{"formula": "Mn4NiC2As", "sg": "#187", "xc": "DFT (PBEsol)", "lowest optical-branch frequency at the BZ center (negative for an imaginary mode) [1/cm]": 79.67}
{"formula": "CsSCN", "sg": "Pnma", "xc": "r2SCAN+rVV10 shifted to the HSE06 gap", "long-wavelength refractive index": 1.78, "electronic part of the relative permittivity (εel)": 3.16, "n at 589 nm": 1.82, "long-wavelength birefringence": 0.267, "optical anisotropy Δn (589 nm)": 0.298, "reciprocal dispersive power": 28}